Calculated properties

[r²SCAN] yttrium palladium germanide YPd₅Ge (P4/mmm): G = 56.9 GPa, modulus of elasticity = 151 GPa, Poisson ratio = 0.33, ρ_calc = 9.81 g/cm³, bulk modulus (K) = 147 GPa, universal anisotropy index A^U = 0.30
[r2SCAN+rVV10] C₈H₂₄Cl₆N₂Re (Fm3̄m) (remark: elastically unstable): second-order elastic constant C11 = 10.1 GPa, second-order elastic constant C12 = 11.3 GPa, second-order elastic constant C44 = -2.2 GPa
[SOGGA] ordered Mg₀.₅Zn₀.₅S₀.₇₅Se₀.₂₅ (P3m1), -1% uniaxial strain along [11-20]: computed bandgap energy = 1.75 eV
[r²SCAN] CuRbHF₆ (P1): largest spin magnetic moment in an atom-centered sphere = 0.50 Bohr magnetons
[r²SCAN] lanthanum platinum copper silicide LaPtCuSi₂ (I4̄m2): real part ε_1 of the complex permittivity for 633 nm light = 1.4, ε_2 at 633 nm = 12
[r²SCAN] plutonium silicide Pu₅Si₃ (I4/mcm): L* value = 76, CIE 1976 a* coordinate = -1, CIE 1976 b* coordinate = 0.00, chroma C* = 1
[OFR2] calcium mercury oxide Ca₄HgO₅ (I4/m): CBM effective mass = 0.41 m₀
[r2SCAN+rVV10] Tl3Pm2ErTe6 (C2/m): CBM effective mass = 0.62 m₀
[r²SCAN] intermetallic VWFe₂ (P4/mmm): volume scaling exponent of the magnetic moment = 2.28, bulk modulus (K) = 176 GPa
[SevenNet-l3i5 (machine-learned potential)] Ta7W (R-3m) (remark: without LO-TO splitting): top zone-centre optical mode = 167 cm^-1
[r²SCAN] Ta8W (I4/mmm): vib. free energy (50 K) = 23 meV/atom, vib. free energy (100 K) = 18 meV/atom, vib. free energy (200 K) = -6 meV/atom, vib. free energy (298 K) = -41 meV/atom, vib. free energy (600 K) = -193 meV/atom, vib. free energy (1000 K) = -454 meV/atom
[r²SCAN] strontium palladium oxide SrPd₄O₈ (R3̄m), at 600 K: phonon thermal conductivity in the a direction inside one 100 nm grain = 4.8 W/m·K, b-axis lattice thermal conductivity of a single 100 nm grain = 4.8 W/m·K, lattice contribution to the thermal conductivity along c within one grain of size 100 nm = 1.3 W/m·K
[SCAN] lithium gallium manganese oxide LiGaMn₂O₆ (R3), spins ferromagnetic: computed bandgap energy = 1.64 eV
[r2SCAN+U] pyrochlore Mn₂Sb₂O₇: Mn spin moment magnitude (with SOC) = 4.31 Bohr magnetons
[r²SCAN] NaSCN (Pnma): avg. on-site spring constant k of Na = 37 N/m, avg. on-site spring constant k of C = 752 N/m, avg. on-site spring constant k of N = 581 N/m, avg. on-site spring constant k of S = 222 N/m
[HSE] BaGeOF₄ (Pbcm), vacancy on the barium sublattice: transition level (−/2+) above E_v = 1.04 eV, transition level (−/2+) below E_c = 5.24 eV, double acceptor level (2−/−) above E_v = 1.34 eV, double acceptor level (2−/−) below E_c = 4.94 eV
[r²SCAN] ordered Ga₀.₇₅Al₀.₂₅P₀.₅Sb₀.₅ (P3m1), +1% uniaxial strain along [11-20]: cell parameter a = 4.091 Å, c = 13.54 Å, ρ_calc = 4.554 g/cm³, mean NN distance = 2.449 Å, minimum distance from Sb to its nearest neighbors = 2.575 Å, maximum first-shell Sb–neighbour separation r_max = 2.653 Å
[r2SCAN+U] La4CoO8 (C2/c): cobalt electric field gradient (V_zz) = -5.52 ×10²¹ V/m², Co quadrupolar asymmetry parameter η_Q = 0.01, Co quadrupolar coupling constant C_Q (absolute value) = 56.0 MHz, highest nuclear quadrupole resonance frequency of cobalt = 12.0 MHz
[r2SCAN with spin–orbit coupling] ordered AgGe₀.₅Si₀.₅Te₂ (Fmm2) (remark: The undoped crystal's own electrons and holes change the coefficient by 10 μV/K or more up to 10¹⁸ per cm³ at 300 K, up to 10¹⁹ at 600 K and up to 10²⁰ at 900 K, and the second set's often at heavier doping and lower temperature too. Those values, of which some even have their sign reversed, hang on the gap, and on giving electrons and holes the same relaxation time. r2SCAN usually makes a gap too narrow. HSE06 gives these bands a gap of 0.41 eV): intrinsic Seebeck coefficient along the a axis at 300 K = 22 μV/K, intrinsic Seebeck coefficient along the a axis at 600 K = 9 μV/K, intrinsic Seebeck coefficient along the a axis at 900 K = -3 μV/K, undoped b-axis Seebeck coefficient at 300 K = -214 μV/K, undoped b-axis Seebeck coefficient at 600 K = -138 μV/K, undoped b-axis Seebeck coefficient at 900 K = -146 μV/K
[r²SCAN] intermetallic MoCr₂(101̄0) surface (P6₃/mmc), 8.2 Å film: E_vac − E_F = 4.48 eV
[r2SCAN+U] chromium tin ruthenium oxide CrSnRuO₆ (P4₂nm): bulk/shear modulus ratio = 2.29, speed of sound (longitudinal) = 7.47 km/s, transverse wave speed c_T = 3.93 km/s, Debye-averaged speed of sound = 4.39 km/s, θ_Debye = 590 K, minimum phonon thermal conductivity = 1.7 W/m·K
[GGA-PBEsol] intermetallic Pt₄Zn₁₁Al (I4/mmm): ρ_calc = 11.44 g/cm³, decomposition energy (negative if stable) = 64 meV/atom, DOS at E_F = 0.28 per eV per atom
[r²SCAN] PtPdMg₂Sr₂Si₄ (C222): cell parameter a = 6.020 Å, unit-cell parameter b = 10.81 Å, c = 6.014 Å, ρ_calc = 5.412 g/cm³, mean NN distance = 2.643 Å, minimum distance from Mg to its nearest neighbors = 2.598 Å
[GGA-PBEsol] YTeI (P4/nmm) (remark: without LO-TO splitting): top zone-centre optical mode = 174 cm^-1
[r2SCAN+rVV10] ordered La₃GeSe₁.₅S₀.₅ (C2/m): L* value = 60, CIE 1976 a* coordinate = 3, CIE 1976 b* coordinate = -1, chroma C* = 3
[r2SCAN+rVV10] Ge4SiS6 (Cc), (100) surface, ending in GeS over S, from the bulk band edges: valence band maximum below the vacuum level = 5.62 eV
[r2SCAN+rVV10] a-ZrO₂-SiO₂ (26 mol% SiO₂, balance ZrO₂) (remark: a learned potential made the glass): harmonic heat capacity at 100 K = 0.190 J/(g K), harmonic heat capacity at 150 K = 0.299 J/(g K), harmonic heat capacity at 200 K = 0.385 J/(g K), harmonic heat capacity at 250 K = 0.450 J/(g K), harmonic heat capacity at 300 K = 0.500 J/(g K), harmonic heat capacity at 400 K = 0.566 J/(g K)
[r²SCAN] cobalt germanide CoGe₂ (Fm3̄m): V/N = 14.6 Å³/atom
[r²SCAN] potassium thallium cadmium fluoride K₂Tl₂CdF₆ (C2/m): number of electrons in occupied 3p states per K atom = 6.0, centroid of the occupied K 3p PDOS (E_VBM = 0) = -11.18 eV, number of electrons in occupied 6s states per Tl atom = 1.8, centroid of the occupied Tl 6s PDOS (E_VBM = 0) = -2.53 eV, number of electrons in occupied 6p states per Tl atom = 0.5, centroid of the occupied Tl 6p PDOS (E_VBM = 0) = -2.69 eV
[HSE] intermetallic Ti₂CuAl₃ (R3̄m), +1.5% biaxial strain in the (11-20) plane: density of electronic states g(E) within roughly 0.2 eV on either side of the Fermi level = 0.239 states/eV per atom, spin polarization P close to the Fermi level = -61.36 %, maximum site-projected spin moment = 0.874 Bohr magnetons, energy difference ΔE with respect to the unstrained lattice = 5.845 meV/atom, average of the two in-plane principal stresses (tension taken as positive) = 3.989 GPa
[r2SCAN with HSE06 band edges] Co₂Si/CdSe(0001) stack (remark: this method failed a lab check: a barrier's change between two contacts on one III–V crystal; this method failed a lab check: a barrier's change between two nitrides or other such compounds on Si or Ge): electron injection barrier = -0.56 eV, hole injection barrier = 1.97 eV
[HSE] lead niobium oxide PbNb₂O₆ (C2/m): elastic Debye temperature θ_D = 371.9 K